Simulation summary

| Compound | Space group | System | Method | Result |
|---|---|---|---|---|
| Ca$_{2}$MnO$_{6}$V | P2$_{1}$/m, monoclinic | (12$\bar{1}$) surface plane, outermost layer half a layer of O, subsurface half a layer of O and O | r2SCAN+U | γ$_{surf}$ 0.9 J m-2 |
| Ca$_{4}$Cu | C2/m, monoclinic | - | isotropic Eliashberg theory in r2SCAN | isotropic Migdal–Eliashberg critical temperature 0.0 K |